First-principles data

Formula  Symmetry  Functional  Remark  Result
BiCr9Ga2  Pmmm, No. 47  GGA-PBE  -  unit cell volume (Z = 2) 312.7 Å³
cubic lanthanum titanium trioxide  Pm-3m, No. 221  optB88-vdW  -  unit cell volume 61.46 Å³; number of atoms in the cell 5; volume per atom 12.29 Å³
ZrHf2TiS8  C222  PET-OMAD-S (machine-learned potential)  -  conventional cell volume 517.9 Å³; number of formula units Z 2
Sn2Ta2O7  Fd-3m  GGA-PBE  -  volume of the unit cell 1234 Å³; number of atoms in the cell 88
CsH8Tc  P2_1, No. 4  r²SCAN  -  cell volume V 280.0 Å³; number of formula units Z 2
CuGaZn2  Pmm2, No. 25  r²SCAN+SOC  -  volume of the unit cell (4 atoms) 55.31 Å³
Au6LaSi2  P4/mmm, No. 123  HSE  -  unit cell volume 167.8 Å³; number of atoms in the cell 9
CaGa2GePd  I4mm, No. 107  DFT-LDA  -  volume of the conventional unit cell (Z = 2) 183.2 Å³; volume per atom 18.32 Å³
MgNiPtTi  F-43m, No. 216  SevenNet-0 (machine-learned potential)  -  volume of the conventional unit cell 236.8 Å³; number of formula units Z 4
CoGe2Mn  Pmn2_1, No. 31  r²SCAN  -  unit cell volume 112.6 Å³; number of atoms in the cell 8
BaBiCuTe3  P2_1/m, No. 11  r²SCAN  -  unit cell volume 408.8 Å³; number of atoms in the cell 12
Al2AsBi4Ga3  Imm2, No. 44  r²SCAN  -  unit cell volume (Z = 2) 601.8 Å³
SnTa2  I4/mmm, No. 139  r²SCAN+SOC  -  unit cell volume (Z = 2) 113.7 Å³
Au3RbSe2  P-3m1, No. 164  PET-OMat-S+D3(BJ) (machine-learned potential)  doubtful: it relaxed to a cell whose proportions differ from the given one's by over 8%  unit cell volume (6 atoms) 165.6 Å³; volume per atom 27.60 Å³
In2Ta3Te6  R32, No. 155  PET-MAD-S 1.6 (machine-learned potential)  -  unit cell volume (hexagonal axes, Z = 3) 960.4 Å³
FeB-type MnB  Pnma  revPBE  -  conventional cell volume (8 atoms) 67.76 Å³
PtBe7Sn8As16  I-4  r²SCANh  -  volume of the conventional unit cell (Z = 2) 1436 Å³
TiTa2Ru3  P4/mmm  GGA-PBEsol  -  unit cell volume (Z = 1) 90.07 Å³
ordered BaHf0.5Ti0.5O3  Fm-3m, No. 225  GGA-PBEsol  doubtful: the cells may differ in a second way, such as a distortion that only some of them made, so their differences needn't come from the stated change  cell volume 535.5 Å³; number of atoms in the cell 40; volume per atom 13.39 Å³
Cu4PtTi  F-43m, No. 216  r²SCAN  -  cell volume V 303.6 Å³; number of formula units Z 4
NbO9Sr3Zr2  P4/mmm, No. 123  SevenNet-l3i5 (machine-learned potential)  -  unit-cell volume (Z = 1) 216.9 Å³
covellite CuS  P63/mmc  DFT-LDA  -  unit cell volume 191.0 Å³; number of atoms in the cell 12
ordered AlAs0.6Sb0.4  C2, No. 5  MACE-MPA-0 (machine-learned potential)  -  cell volume V 512.5 Å³; number of atoms in the cell 20
ordered HfSi0.5Ge0.5O4  I-4m2, No. 119  PET-OMat-S (machine-learned potential)  -  unit-cell volume (24 atoms) 273.9 Å³; volume per atom 11.41 Å³